intermetallic Hf2RuIr (Fm-3m) by r²SCAN → maximum on-site magnetic moment 0.57 Bohr magnetons, volume magnetization μ0M 0.12 T, spin polarization ratio at the Fermi energy (absolute value) 51 %, ferromagnetic stabilization energy relative to the lowest competing magnetic order 6 meV per magnetic atom
thallium tungsten oxide (TlWO3) (Pm-3m) by r²SCAN (remark: the magnetic order is undecided) → maximum on-site magnetic moment 0.06 Bohr magnetons, volume magnetization μ0M 0.02 T, spin polarization ratio at the Fermi energy (absolute value) 3 %, ferromagnetic stabilization energy relative to the lowest competing magnetic order 1 meV per magnetic atom
Cm3NiPd2 (Cmcm) by r²SCAN → maximum on-site magnetic moment 6.86 Bohr magnetons, volume magnetization μ0M 0.00 T, spin polarization ratio at the Fermi energy (absolute value) 0.0 %, ferromagnetic stabilization energy relative to the lowest competing magnetic order -21 meV per magnetic atom
Gd2Pt12B5 (P1) by r²SCAN (remark: the magnetic order is undecided) → maximum on-site magnetic moment 7.00 Bohr magnetons, volume magnetization μ0M 0.00 T, spin polarization ratio at the Fermi energy (absolute value) 0.0 %, ferromagnetic stabilization energy relative to the lowest competing magnetic order -3 meV per magnetic atom